Within G0W0 from r²SCAN, cubic Laves phase MgCu2 is found to have an inelastic lifetime τ of 2 eV electrons in the G0W0 approximation of 9.8 fs, a hot-electron inelastic mean free path at 2 eV calculated with G0W0 of 9.0 nm, a hot-electron inelastic mean free path at 5 eV calculated with G0W0 of 2.46 nm, a G0W0 hole lifetime at 2 eV of 9.9 fs and a hole IMFP at 2 eV (G0W0) of 1.7 nm.

YAu2 (space group I4/mmm) was studied in G0W0 from r²SCAN, where its inelastic lifetime τ of 2 eV electrons in the G0W0 approximation equals 13.2 fs, its hot-electron inelastic mean free path at 2 eV calculated with G0W0 equals 6.1 nm, its hot-electron inelastic mean free path at 5 eV calculated with G0W0 equals 0.8 nm, its G0W0 hole lifetime at 2 eV equals 10.1 fs and its hole IMFP at 2 eV (G0W0) equals 6.6 nm.

Within G0W0 from r²SCAN, Zr4PbC3 (space group No. 166) is found to have an inelastic lifetime τ of 2 eV electrons in the G0W0 approximation of 7.6 fs, a hot-electron inelastic mean free path at 2 eV calculated with G0W0 of 3.1 nm, a hot-electron inelastic mean free path at 5 eV calculated with G0W0 of 0.6 nm, a G0W0 hole lifetime at 2 eV of 17.0 fs and a hole IMFP at 2 eV (G0W0) of 4.5 nm.

Au2In3Sn (space group No. 115) (start: r²SCAN) was studied in G0W0 from r²SCAN, where its inelastic lifetime τ of 2 eV electrons in the G0W0 approximation equals 13.8 fs, its hot-electron inelastic mean free path at 2 eV calculated with G0W0 equals 12.1 nm, its G0W0 hole lifetime at 2 eV equals 10.4 fs, its hole IMFP at 2 eV (G0W0) equals 9.5 nm and its hot-electron inelastic mean free path at 5 eV calculated with G0W0 equals 3.3 nm.

Within G0W0 from r²SCAN, LiAcBi (space group No. 187) is found to have an inelastic lifetime τ of 2 eV electrons in the G0W0 approximation of 8.8 fs, a hot-electron inelastic mean free path at 2 eV calculated with G0W0 of 4.7 nm, a hot-electron inelastic mean free path at 5 eV calculated with G0W0 of 0.8 nm, a G0W0 hole lifetime at 2 eV of 14.5 fs and a hole IMFP at 2 eV (G0W0) of 4.2 nm.

GeTa5N4 (space group No. 187) was studied in G0W0 from r²SCAN, where its inelastic lifetime τ of 2 eV electrons in the G0W0 approximation equals 10.6 fs, its hot-electron inelastic mean free path at 2 eV calculated with G0W0 equals 5.1 nm, its hot-electron inelastic mean free path at 5 eV calculated with G0W0 equals 0.9 nm, its G0W0 hole lifetime at 2 eV equals 11.0 fs and its hole IMFP at 2 eV (G0W0) equals 3.0 nm.

Within G0W0 from r²SCAN, Cu5Zn3Al3 (space group No. 156) (start: r²SCAN) is found to have an inelastic lifetime τ of 2 eV electrons in the G0W0 approximation of 19.4 fs, a hot-electron inelastic mean free path at 2 eV calculated with G0W0 of 16.6 nm, a G0W0 hole lifetime at 2 eV of 13.7 fs, a hole IMFP at 2 eV (G0W0) of 9.4 nm and a hot-electron inelastic mean free path at 5 eV calculated with G0W0 of 3.7 nm.

scandium monotelluride (ScTe) (space group No. 187) was studied in G0W0 from r²SCAN, where its inelastic lifetime τ of 2 eV electrons in the G0W0 approximation equals 3.3 fs, its hot-electron inelastic mean free path at 2 eV calculated with G0W0 equals 0.8 nm, its hot-electron inelastic mean free path at 5 eV calculated with G0W0 equals 0.7 nm, its G0W0 hole lifetime at 2 eV equals 12.1 fs and its hole IMFP at 2 eV (G0W0) equals 3.9 nm.